DFT results

- Sc₄PtAu₃ [Pmm2]: r2SCAN average QTAIM atomic volume of Sc 11.1 Å^3, average QTAIM atomic volume of Pt 28.1 Å^3, average QTAIM atomic volume of Au 28.1 Å^3
- CeI₃Br [Cmcm]: r²SCAN+rVV10 average QTAIM atomic volume of Ce 20.2 Å^3, average QTAIM atomic volume of I 49.8 Å^3, average QTAIM atomic volume of Br 41.8 Å^3
- LaVAs₃ [Pbcm]: r2SCAN average QTAIM atomic volume of La 21.5 Å^3, average QTAIM atomic volume of V 10.6 Å^3, average QTAIM atomic volume of As 24.3 Å^3
- K₄Cd₂PbSn [Amm2]: r2SCAN average QTAIM atomic volume of K 26.6 Å^3, average QTAIM atomic volume of Cd 41.0 Å^3, average QTAIM atomic volume of Pb 59.5 Å^3, average QTAIM atomic volume of Sn 58.6 Å^3
- Cs3Y3PuSe8 [R-3m]: r²SCAN+rVV10 average QTAIM atomic volume of Cs 37.9 Å^3, average QTAIM atomic volume of Y 15.3 Å^3, average QTAIM atomic volume of Pu 20.2 Å^3, average QTAIM atomic volume of Se 38.5 Å^3
- C₇H₈BrCuNO [P1̄]: r²SCAN+rVV10 average QTAIM atomic volume of N 12.3 Å^3, average QTAIM atomic volume of H 6.0 Å^3, average QTAIM atomic volume of Cu 13.3 Å^3, average QTAIM atomic volume of C 9.7 Å^3, average QTAIM atomic volume of O 12.8 Å^3, average QTAIM atomic volume of Br 37.9 Å^3
- Sc₄InGaO [Cmcm]: r2SCAN average QTAIM atomic volume of Sc 12.5 Å^3, average QTAIM atomic volume of In 38.8 Å^3, average QTAIM atomic volume of Ga 35.5 Å^3, average QTAIM atomic volume of O 12.1 Å^3
- GaC₃NH₁₂ [R3m]: r²SCAN+rVV10 average QTAIM atomic volume of N 8.8 Å^3, average QTAIM atomic volume of H 8.7 Å^3, average QTAIM atomic volume of Ga 16.0 Å^3, average QTAIM atomic volume of C 8.9 Å^3
- Cs₂CoSe₂ [Ibam]: r²SCAN+rVV10 average QTAIM atomic volume of Cs 39.5 Å^3, average QTAIM atomic volume of Co 13.7 Å^3, average QTAIM atomic volume of Se 39.1 Å^3
- Zr₄AlAs [P4/mcc]: r2SCAN average QTAIM atomic volume of Zr 19.4 Å^3, average QTAIM atomic volume of Al 22.2 Å^3, average QTAIM atomic volume of As 22.2 Å^3
- Sc₆PtSb₂ [P6̄2m]: r2SCAN average QTAIM atomic volume of Sc 13.7 Å^3, average QTAIM atomic volume of Pt 40.1 Å^3, average QTAIM atomic volume of Sb 40.3 Å^3
- Na2RuNbO6 [P21/c]: r2SCAN average QTAIM atomic volume of Na 7.9 Å^3, average QTAIM atomic volume of Ru 9.6 Å^3, average QTAIM atomic volume of Nb 8.9 Å^3, average QTAIM atomic volume of O 13.1 Å^3
- Mg₂NiP [Amm2]: r2SCAN average QTAIM atomic volume of Mg 6.3 Å^3, average QTAIM atomic volume of Ni 24.8 Å^3, average QTAIM atomic volume of P 27.0 Å^3
- CaMg2Au6 [Immm]: r2SCAN average QTAIM atomic volume of Ca 13.2 Å^3, average QTAIM atomic volume of Mg 6.3 Å^3, average QTAIM atomic volume of Au 25.7 Å^3
- WRh6Sb [P4/mmm]: r2SCAN average QTAIM atomic volume of W 12.8 Å^3, average QTAIM atomic volume of Rh 14.7 Å^3, average QTAIM atomic volume of Sb 15.9 Å^3
- NH₄NaNi₃(P₂O₇)₂·2H₂O [C2/c]: r²SCAN+U average QTAIM atomic volume of Na 8.9 Å^3, average QTAIM atomic volume of Ni 8.9 Å^3, average QTAIM atomic volume of P 2.8 Å^3, average QTAIM atomic volume of O 15.3 Å^3, average QTAIM atomic volume of N 17.5 Å^3, average QTAIM atomic volume of H 2.3 Å^3